WCo2Ni [No. 139] by DFT (r2SCAN) → log moment slope with log volume 5.42, hydrostatic bulk modulus 212 GPa